NaGeBiTe3 [P3m1], +2% uniaxial strain along [0001]; rMGGAC; m_h* (harmonic average over directions) 0.561 m_0
L21 InMnPd2, (110) slab, film thickness 4.5 Å; AM05; spin polarization around the Fermi energy 1.97 %; largest atomic spin magnetic moment 4.207 Bohr magnetons